Simulation summary

We ran MACE-MPA-0 (machine-learned potential) on Ge (germanium) (space group Ia-3, cubic) and found that its unit cell volume (16 atoms) is 347.3 Å³.

When ordered Mg0.2Cd0.8S (space group R3m, rhombohedral) is calculated with HSE, the volume of the conventional unit cell (hexagonal axes, 30 atoms) is 747.7 Å³ and the volume per atom is 24.92 Å³.

We ran r²SCAN+rVV10 on NiHfTe2 (space group Cmce, orthorhombic) and found that its cell volume is 779.2 Å³, its number of atoms in the cell is 32 and its volume per atom is 24.35 Å³.

We ran PET-MAD-S 1.6 (machine-learned potential) on Cd2HgSSe2 (space group I-4m2, tetragonal) and found that its cell volume is 335.2 Å³ and its number of atoms in the cell is 12.